Simulation summary

Compound	Space group	Functional	Remark	Result
rhombohedral AlYLu₂O₆	R3̄	DFT (PBEsol)	-	volume of the conventional unit cell (hexagonal axes, Z = 3) 366.0 Å³
LiTaO3	Pnma	DFT (PBEsol)	-	unit cell volume (20 atoms) 203.2 Å³; volume per atom 10.16 Å³
rhombohedral Zr₂PS	R3m	r2SCAN meta-GGA	-	cell volume V (hexagonal axes, 12 atoms) 221.2 Å³
orthorhombic AlPtZr	Pnma	r2SCAN meta-GGA	-	unit cell volume 212.6 Å³; number of atoms in the cell 12; volume per atom 17.72 Å³
monoclinic SnSrSe₂	Cm	vdW-DF-C09	doubtful	volume of the conventional unit cell 229.3 Å³; number of atoms in the cell 8
UOSe	P4/nmm	DFT (PBEsol)	-	unit cell volume 101.1 Å³; number of formula units Z 2
MgAu2Sn	P4/mmm	HSE06 hybrid DFT	-	unit cell volume 77.15 Å³; number of formula units Z 1; volume per atom 19.29 Å³
rhombohedral YBaO₂	R3̄m	r2SCAN+rVV10	-	cell volume V (hexagonal axes) 199.9 Å³; number of formula units Z 3
CsCu3CdF12	R-3m	HSE06 hybrid DFT	-	unit cell volume (hexagonal axes, Z = 6) 1691 Å³
Rh4Ni	I4/m	HSE06 hybrid DFT	-	volume of the unit cell 129.5 Å³; number of formula units Z 2
TeO2	Fdd2	DFT (PBEsol)	doubtful: it relaxed to a cell whose proportions differ from the given one's by over 8%	volume of the unit cell 373.3 Å³; number of atoms in the cell 24; volume per atom 15.55 Å³
monoclinic Al₂In₃P₃As₂	Cm	DFT (PBEsol)	-	conventional cell volume (20 atoms) 485.6 Å³; volume per atom 24.28 Å³
trigonal Ti₄S₇Se	P3m1	r2SCAN+D3(BJ)	-	unit cell volume (12 atoms) 236.2 Å³
hexagonal Ni₂Y₂Te	P6̄m2	PET-OMat-S (machine-learned potential)	-	unit cell volume (Z = 1) 111.7 Å³; volume per atom 22.34 Å³
rhombohedral In₂C₃N₆	R3̄c	r2SCAN meta-GGA	-	unit-cell volume (hexagonal axes) 930.6 Å³; number of atoms in the cell 66; volume per atom 14.10 Å³
ZrCo2Be	Fm-3m	r2SCAN meta-GGA	-	volume of the unit cell 202.6 Å³; number of atoms in the cell 16